At the r2SCAN+SOC level, tetragonal Bi$_{2}$PdO$_{4}$ [P4/ncc] (remark: The undoped crystal's own electrons and holes change the coefficient by 10 μV/K or more up to 10¹⁹ per cm³ at 300 K, up to 10²⁰ at 600 K and up to 10²⁰ at 900 K, and the second set's often at heavier doping and lower temperature too. Those values hang on the gap, and on giving electrons and holes the same relaxation time. r2SCAN usually makes a gap too narrow. HSE06 gives these bands a gap of 1.43 eV) shows a Seebeck coefficient S (undoped, DOS scattering, 300 K) of -334 μV/K, a Seebeck coefficient S (undoped, DOS scattering, 600 K) of -139 μV/K and a Seebeck coefficient S (undoped, DOS scattering, 900 K) of -63 μV/K.
At the r2SCAN meta-GGA level, orthorhombic LaPdAl$_{2}$ [Cmcm] shows a density of states N(E) averaged over approximately E$_{F}$ ± 0.4 eV of 0.715 states/eV per atom.
At the r2SCAN+rVV10 level, triclinic HgIn$_{2}$HfBr$_{6}$ [P1] shows a NN Hf–Br separation of 2.56 Å and a NN Hg–In separation of 2.97 Å.
At the r2SCAN with HSE06 band edges level, an indium-on-zinc antisite ($\mathrm{In_{Zn}}$) in tetragonal AgZn$_{2}$InS$_{4}$ [I-42m] shows an ε(1+/0) − E$_{v}$ of 2.15 eV and an E$_{c}$ − ε(1+/0) of 0.03 eV.
At the DFT (PBEsol) level, SrLa2SnO6 [R3] shows a lowest optical phonon frequency at Γ (imaginary shown as negative) of 108.8 cm⁻¹, a ⟨ε$_{∞}$⟩ of 4.375, an isotropically averaged refractive index n(λ → ∞) of 2.091 and a n$_{e}$ − n$_{o}$ of -0.064.
At the r2SCAN meta-GGA level, hexagonal ErPdZn [P-62m] shows a V$_{zz}$ at the Zn nucleus of 1.05 ×10²¹ V/m², a η of the EFG at Zn of 0.95, an absolute value of eQV_zz/h at the zinc nucleus of 3.08 MHz and a position of the highest-frequency peak in the zinc NQR spectrum of 0.822 MHz.
At the r2SCAN meta-GGA level, tetragonal Na$_{7}$O$_{2}$Br$_{3}$ [I4/mmm] shows a volume per atom of 20.2 Å3/atom.
According to r2SCAN meta-GGA, tetragonal Mg$_{7}$In [I4/mmm] has a G of 23.5 GPa, a modulus of elasticity of 59.3 GPa, a ν of 0.26, a density of 2.63 g cm⁻³, a bulk modulus (K) of 41.7 GPa and an elastic anisotropy (universal index) of 0.17.
At the r2SCAN meta-GGA level, tetragonal CaCoNiP$_{2}$ [I-4m2] shows an elastic tensor component C$_{11}$ of 260 GPa, an elastic tensor component C$_{12}$ of 51.0 GPa, an elastic tensor component C$_{13}$ of 67.5 GPa, an elastic tensor component C$_{33}$ of 206 GPa, an elastic tensor component C$_{44}$ of 108 GPa and an elastic tensor component C$_{66}$ of 88.8 GPa.
According to PBE0, orthorhombic K$_{2}$SBr$_{3}$Cl$_{3}$ [Fmm2] has a calculated smallest direct gap of 3.347 eV and a median optical excitation energy of 5.478 eV.
According to r2SCAN meta-GGA, orthorhombic Sr$_{3}$Au$_{8}$Sn$_{3}$ [Pnnm] has an optical dielectric constant (real part, 633 nm) of -6.6 and an imaginary part of the dielectric function at 633 nm of 20.
At the r2SCAN+D3(BJ) level, YScV2O8 [I-4] shows a largest normal-mode wavenumber at the simulation cell's Brillouin-zone center of 846.9 cm⁻¹ and a ΔH$_{mix}$ relative to ScVO$_{4}$ (I41/a) and YVO$_{4}$ (I41/a) of 13.22 meV per atom.
According to DFT (PBEsol), Sr2ZrTiN4 [P4mm] has a hole effective mass (harmonic mean over directions) of 0.474 m0.
At the HSE06 hybrid DFT level, GeSi8As7 [P-3m1] shows a calculated smallest direct band-gap energy E$_{g}$,dir of 2.06 eV.
According to r2SCAN+rVV10, a self-trapped electron in C14H12Ag2N8S2 [Aea2] (remark: the carrier may be free) has an energy gain upon self-trapping of 0.23 eV, a level position below the CBM of 0.63 eV, a structural distortion energy ΔE$_{dist}$ of 0.36 eV and a hopping barrier of 0.23 eV.
According to r2SCAN meta-GGA, cubic NiAlCr$_{4}$S$_{8}$ [F-43m] has a Curie-Weiss temperature θ$_{CW}$ of -86 K.
At the r2SCAN meta-GGA level, Na3SnSi3O9F [C2/m] (at 300 K) shows a κ$_{ph}$ of 2.6 W/m-K, an isotopically pure lattice thermal conductivity of 2.6 W/m-K, a κ$_{ph}$ with boundary scattering for 100 nm grains of 2.1 W/m-K, a lattice thermal diffusivity α$_{L}$ of 1.2 mm²/s, a C$_{V}$ of 2.20 MJ/(m³ K) and an anharmonic phonon line width in % of frequency (heat-capacity-weighted average) of 2.9.
At the r2SCAN+rVV10 level, monoclinic BiCrSe$_{3}$ [P2$_{1}$/m] (T/K = 600) shows a 3rd-order/2nd-order force ratio in percent for thermal displacements with classical statistics of 25, a 100 × τ$_{4ph}$⁻¹/τ$_{total}$⁻¹ for heat-carrying modes of 8 and a percentage contribution of tunneling to thermal conductivity of 5.
At the r2SCAN+SOC level, NaZnScCl6 (sodium zinc scandium chloride) [P-31c, trigonal] shows a valence-band spin splitting of 0.00 meV, a valence-band linear Rashba/Dresselhaus spin-splitting coefficient of 0.00 eV Å, a conduction-band spin splitting Δ$_{c}$ of 0.00 meV and a SOC-induced spin-splitting parameter α (conduction band) of 0.00 eV Å.
According to r2SCAN meta-GGA, tetragonal YScRuIn [P4mm] has a mean Y Bader volume of 16.2 Å^3, a mean Sc Bader volume of 11.4 Å^3, a mean Ru Bader volume of 26.9 Å^3 and a mean In Bader volume of 30.4 Å^3.
According to r2SCAN meta-GGA, cubic Ca$_{6}$In$_{2}$NF [Fm-3m] has an In magnetic moment of 0.11 Bohr magnetons.
According to r2SCAN meta-GGA, orthorhombic Ni$_{5}$Pt$_{6}$Zn [Cmmm] has an average Ni Bader charge of 0.43 e, an average Pt Bader charge of -0.47 e and an average Zn Bader charge of 0.68 e.
At the r2SCAN meta-GGA level, cubic Ni$_{4}$AgIn [F-43m] shows a Curie temp. of 173 K, a mean-field critical temperature of 246 K, a Curie-Weiss temperature θ$_{CW}$ of 246 K and a spin-wave bandwidth of 531 meV.
According to MS1, tin-site gallium ($\mathrm{Ga_{Sn}}$) (site 2 of 2) in trigonal TaSn$_{2}$PtSe$_{8}$ [P3m1] (12.5% Ga substitution) has a density of states N(E) averaged over approximately E$_{F}$ ± 0.4 eV of 0.289 states/eV per atom.